Calculated properties

PBEsol run on PbTaY (P4/nmm) finished: cell volume (6 atoms) = 142.0 Å³
r2SCAN+rVV10 run on Cl2I2MgRb2 (I4/mmm) finished: volume of the conventional unit cell = 461.9 Å³, number of formula units Z = 2, volume per atom = 33.00 Å³
r2SCAN run on As7Ho2Rh12 (P-3) finished: unit cell volume = 328.9 Å³, number of atoms in the cell = 21
r2SCAN run on As4PdTe8Ti8 (P3m1) finished: cell volume V (21 atoms) = 494.1 Å³
r2SCAN run on F4LuRb (P21/m) finished: unit cell volume (Z = 2) = 173.8 Å³
r2SCAN run on Ca3SiO5 (I4/m) finished: conventional cell volume = 442.8 Å³, number of formula units Z = 4
rVV10 run on YZnGa3 (I4mm) finished: unit cell volume = 194.2 Å³, number of atoms in the cell = 10
rVV10 run on AlBN2 (Amm2) finished: cell volume V = 267.0 Å³, number of formula units Z = 6
HSE06 run on KNbO2 (P63/mmc) finished: volume of the unit cell (8 atoms) = 100.2 Å³
r2SCAN run on CaNi3 (R-3m) finished: unit-cell volume (hexagonal axes, 36 atoms) = 510.1 Å³
r2SCAN run on W4Cr (I4/m) finished: conventional cell volume = 150.9 Å³, number of atoms in the cell = 10
PET-MAD-S 1.6 (machine-learned potential) run on molybdenum mononitride (P63/mmc) finished: cell volume (Z = 4) = 80.05 Å³
r2SCAN run on Ga4Mn3Ni9 (P4/mmm) finished: volume of the conventional unit cell = 188.2 Å³, number of formula units Z = 1
LDA run on Hf2InN (R3m) finished: unit cell volume (hexagonal axes, 12 atoms) = 192.1 Å³
PET-MAD-S 1.6+D3(BJ) (machine-learned potential) run on magnesium oxide finished: unit-cell volume = 73.11 Å³, number of formula units Z = 4
HSE06 run on AsTe2 (C2/m) finished: volume of the unit cell = 345.7 Å³, number of atoms in the cell = 12